## HfTiNb₈ (space group Cmmm)
PET-MAD-S 1.6 (machine-learned potential) results
unit cell volume: 369.5 Å³
number of formula units Z: 2

## Cs2SnP2 (space group Ibam)
r2SCAN+rVV10 results
unit cell volume: 733.0 Å³
number of atoms in the cell: 20
volume per atom: 36.65 Å³

## V2MnAl (space group P42/mmc)
PBEsol results
unit cell volume (8 atoms): 99.50 Å³
volume per atom: 12.44 Å³

## PuAm2O6 (space group P-3m1)
r2SCAN+U results
unit cell volume (9 atoms): 117.5 Å³

## Hf4Al2Si3Ge (space group Cm)
r2SCAN results
unit cell volume (20 atoms): 336.9 Å³
volume per atom: 16.84 Å³

## Cr2N (space group P-31m)
r2SCAN+D4 results
unit cell volume: 91.35 Å³
number of atoms in the cell: 9

## CsIrO4 (space group I41/a)
r2SCAN results
unit cell volume (Z = 4): 516.0 Å³
volume per atom: 21.50 Å³

## MgCdTeS (space group Pm)
r2SCAN+D3(BJ) results
unit cell volume: 228.1 Å³
number of atoms in the cell: 8
volume per atom: 28.52 Å³

## FeO (space group Immm)
r2SCAN+U results
unit cell volume: 40.84 Å³
number of formula units Z: 2

## RbCu₂F₇ (space group P4/nbm)
r2SCAN results
unit cell volume: 270.6 Å³
number of formula units Z: 2

## Ga₃Al₂InN₆ (space group P31m)
WC results
unit cell volume: 141.4 Å³
number of formula units Z: 1
volume per atom: 11.78 Å³

## A-lanthanum oxide
r2SCANh results
unit cell volume: 81.90 Å³
number of formula units Z: 1

## magnesium selenate (MgSeO₄) (space group Pmn2₁)
r2SCAN+D3(BJ) results
unit cell volume (12 atoms): 138.5 Å³

## IrCuH₈ (space group I4̄)
r2SCAN+D4 results
unit cell volume: 147.2 Å³
number of formula units Z: 2

## ZrSn₂Se₆ (space group P3̄m1)
r2SCAN+D3(BJ) results
unit cell volume (Z = 1): 234.3 Å³

## CsAuSe₂O₈ (space group P1̄)
r2SCAN results
unit cell volume: 207.6 Å³
number of formula units Z: 1
volume per atom: 17.30 Å³